SevenNet-0 (machine-learned potential) predicts that Cd2Zn3O5 in R3m has a volume of 14 Å³ per atom.
SevenNet-l3i5 (machine-learned potential) predicts that cubic MnFe2Ge in #225 has a lowest optical phonon at the zone centre (negative if imaginary) of 86.45 cm⁻¹.
r2SCAN shifted to the HSE06 gap gives CdRuTeO6 in P-31c a theoretical onset above band gap of 0.05 eV, an onset of direct absorption at 10 per μm of 1.88 eV and an efficiency of an ideal solar cell 0.5 μm thick by direct absorption of 24.2 %.
r2SCAN meta-GGA predicts that NiSiAsO in P4/nmm has a unscreened plasma energy of free electrons of 3.89 eV, a least unscreened plasma energy over polarisations of 1.97 eV, a lowest plasmon of 15.90 eV, a sunlight absorbed by an opaque piece of 49 %, a daylight through a 10 nm film of 27 % and a width of hyperbolic range of 0.17 eV.
r2SCAN meta-GGA gives orthorhombic Ag2ZnGa in #44 a mean Bader charge (Ag) of -0.19 e, a mean Bader charge (Zn) of 0.23 e and a mean Bader charge (Ga) of 0.15 e.
r2SCAN meta-GGA gives monoclinic Sr2ZnPN in #11 a bulk modulus of 60 GPa.
r2SCAN meta-GGA gives tetragonal Mg7Au2Sn in #139 a states at the Fermi level per eV per atom of its element (Au 5d) of 0.027, a states at the Fermi level per eV per atom of its element (Sn 5s) of 0.046 and a states at the Fermi level per eV per atom of its element (Sn 5p) of 0.38.
HSE06+D3 predicts that orthorhombic Hg2CdTe2Se in #36 has a theoretical band gap of 0.6 eV.